HSE06 run on K₄PdP₂S₈ [P-1, no. 2] finished: volume = 27.5 Å³/atom
r²SCAN+rVV10 run on non-crystalline Ti₀.₅₃Al₀.₄₇O₁.₇₇ (remark: a learned potential made the glass; this method failed its lab check; its conductivities tend to be low) finished: Allen-Feldman thermal conductivity (600 K) = 1.60 W/(m K)
r2SCAN run on lead orthostannate [P4₂/mbc, no. 135], 300 K finished: frequency below which heat is carried (50%) = 28 cm-1, frequency below which heat is carried (90%) = 237 cm-1
PBEsol run on V₂Cu₃ [I4/mmm, no. 139] finished: lowest optical phonon at the zone centre (negative if imaginary) = 118.0 cm⁻¹
r²SCAN+U, Reuss's bound at 300 K run on CaV₂(AsO₄)₂F₂ [C2, no. 5] finished: Reuss bulk modulus at 300 K by r2SCAN+U = 79.0 GPa
r²SCAN+rVV10 run on Na₂CaCdSb₂ [Pmc2₁, no. 26] finished: electron density of states mass = 0.16 m_e, effective density of conduction states at 300 K = 1.6e+18 per cm³, distance to the next conduction band = 0.32 eV, hole mass = 0.41 m_e, hole density of states mass = 1.2 m_e, effective density of valence states at 300 K = 3.2e+19 per cm³
r²SCAN+U run on Ba₂MgFe₂B₂P₄O₁₈ [P1, no. 1] finished: bulk modulus = 96 GPa
r²SCAN with HSE06 band edges run on 4H-AlN [P63mc], Be on Al's site, site 2b at 1/3 2/3 0.25, in the growth that favours it most (remark: further charges may be stable) finished: formation energy with Fermi level at valence band top (charge +3) = 2.71 eV, formation energy with Fermi level at valence band top (charge +2) = 3.00 eV, formation energy with Fermi level at valence band top (charge +1) = 3.29 eV, formation energy with Fermi level at valence band top (charge 0) = 2.42 eV, formation energy with Fermi level at valence band top (charge -1) = 3.86 eV
r2SCAN run on ScCuAu [Cmcm] finished: phonon-limited resistivity at 300 K along the best direction in r2SCAN = 10.05 μΩ cm, ratio of the highest to the lowest resistivity by direction in r2SCAN = 2.68, phonon-limited resistivity at 77 K by Ziman's formula in r2SCAN = 2.76 μΩ cm, rise of the phonon-limited resistivity with temperature at 300 K in r2SCAN = 0.355 % per K, Drude lifetime of the electrons at 300 K in r2SCAN = 15.0 fs, plasma energy in r2SCAN = 4.59 eV
r²SCAN with HSE06 band edges run on clinosafflorite (cobalt diarsenide), Te atom occupying an As lattice site (Te_As), Wyckoff 4e, x = 0.35, y = 0.63, z = 0.13 finished: transition level above valence band (+1/0) = 0.27 eV, transition level below conduction band (+1/0) = 0.01 eV
HSE06 + SOC run on Sr₆CaSn(BO₃)₆ [R-3, no. 148], free carriers (electrons) finished: Seebeck coefficient at 300 K (doping 1e+18 per cm³) = -435 μV/K, Seebeck coefficient at 300 K (doping 1e+19 per cm³) = -242 μV/K, Seebeck coefficient at 300 K (doping 1e+20 per cm³) = -86 μV/K, Seebeck coefficient at 300 K (doping 1e+21 per cm³) = -17 μV/K
r²SCAN+rVV10 run on Ag₂GaSbTe₄ [Fmm2, no. 42], (112) slab, terminated by 2 Te, with GaTe beneath finished: work function = 4.62 eV
r²SCAN+rVV10 run on AuSeO3 [P-1] finished: bulk modulus = 32 GPa
r²SCAN+rVV10 run on lead sulphide [R3m, no. 160] finished: hole mass (harmonic mean over directions) = 0.613 m_e; vs measured: PbS (Fm-3m): hole mass = 0.1 m_e
optB88-vdW run on LiZrPtGa [F-43m], +3% biaxial strain in the (001) plane finished: calculated band gap = 1.22 eV
r2SCAN run on Y2Rh3PdGe4 [P-4m2] finished: plasma frequency = 4.04 eV, rms Fermi velocity = 4.91 ×10⁵ m/s, resistivity times mean free path = 15.7 ×10⁻¹⁶ Ω m², lowest plasma frequency = 2.50 eV, highest plasma frequency = 4.62 eV, resistivity times mean free path along best axis = 12.0 ×10⁻¹⁶ Ω m²